Compound; Symmetry; Functional; Result
Pd4Sc5Zr; P4/mmm, #123; r2SCAN meta-GGA; "PDOS(E_F) of scandium 3d orbitals per eV per atom of Sc 0.70; PDOS(E_F) of zirconium 4d orbitals per eV per atom of Zr 1.19; PDOS(E_F) of palladium 4d orbitals per eV per atom of Pd 0.16"
Co2NiRh; I-4m2, #119; r2SCAN meta-GGA; "PDOS(E_F) of cobalt 3d orbitals per eV per atom of Co 0.72; PDOS(E_F) of nickel 3d orbitals per eV per atom of Ni 0.48; PDOS(E_F) of rhodium 4d orbitals per eV per atom of Rh 0.56"
Ca5Pt3; I4/mcm, #140; r2SCAN meta-GGA; "PDOS(E_F) of calcium 3d orbitals per eV per atom of Ca 0.28; PDOS(E_F) of platinum 5d orbitals per eV per atom of Pt 0.10"
HfSe10Ti4; P-3m1, #164; r²SCAN+rVV10; "PDOS(E_F) of hafnium 5d orbitals per eV per atom of Hf 0.024; PDOS(E_F) of titanium 3d orbitals per eV per atom of Ti 0.28; PDOS(E_F) of selenium 4p orbitals per eV per atom of Se 0.057"
Ca3Pd2Sn4; C2/m, #12; r2SCAN meta-GGA; "PDOS(E_F) of calcium 3d orbitals per eV per atom of Ca 0.37; PDOS(E_F) of palladium 4d orbitals per eV per atom of Pd 0.23; PDOS(E_F) of tin 5s orbitals per eV per atom of Sn 0.037; PDOS(E_F) of tin 5p orbitals per eV per atom of Sn 0.50"
Th2OsInPb; P21/m; r2SCAN meta-GGA; "PDOS(E_F) of thorium 6d orbitals per eV per atom of Th 0.65; PDOS(E_F) of thorium 5f orbitals per eV per atom of Th 0.18; PDOS(E_F) of osmium 5d orbitals per eV per atom of Os 0.18; PDOS(E_F) of indium 5s orbitals per eV per atom of In 0.068; PDOS(E_F) of indium 5p orbitals per eV per atom of In 0.31; PDOS(E_F) of lead 6s orbitals per eV per atom of Pb 0.036"
Au3Pd6Te; P2_1/m, #11; r2SCAN meta-GGA; "PDOS(E_F) of palladium 4d orbitals per eV per atom of Pd 0.38; PDOS(E_F) of gold 5d orbitals per eV per atom of Au 0.12; PDOS(E_F) of tellurium 5s orbitals per eV per atom of Te 0.066; PDOS(E_F) of tellurium 5p orbitals per eV per atom of Te 0.51"
AuNb2Ni; P4/mmm, #123; r2SCAN meta-GGA; "PDOS(E_F) of niobium 4d orbitals per eV per atom of Nb 0.77; PDOS(E_F) of nickel 3d orbitals per eV per atom of Ni 0.70; PDOS(E_F) of gold 5d orbitals per eV per atom of Au 0.16"
PtY5; C2/m, #12; r2SCAN meta-GGA; "PDOS(E_F) of yttrium 4d orbitals per eV per atom of Y 0.71; PDOS(E_F) of platinum 5d orbitals per eV per atom of Pt 0.17"
Al5Ge8Yb7; C2/m, #12; r2SCAN meta-GGA; "PDOS(E_F) of ytterbium 5d orbitals per eV per atom of Yb 0.17; PDOS(E_F) of ytterbium 4f orbitals per eV per atom of Yb 1.13; PDOS(E_F) of aluminum 3p orbitals per eV per atom of Al 0.072; PDOS(E_F) of germanium 4s orbitals per eV per atom of Ge 0.007; PDOS(E_F) of germanium 4p orbitals per eV per atom of Ge 0.14"
Dy3Sc2S7; C2/m; r2SCAN meta-GGA; "PDOS(E_F) of dysprosium 5d orbitals per eV per atom of Dy 0.18; PDOS(E_F) of scandium 3d orbitals per eV per atom of Sc 0.31; PDOS(E_F) of sulfur 3p orbitals per eV per atom of S 0.019"
Ta5Nb4Rh2; C2/m; r2SCAN meta-GGA; "PDOS(E_F) of tantalum 5d orbitals per eV per atom of Ta 0.50; PDOS(E_F) of niobium 4d orbitals per eV per atom of Nb 0.53; PDOS(E_F) of rhodium 4d orbitals per eV per atom of Rh 0.33"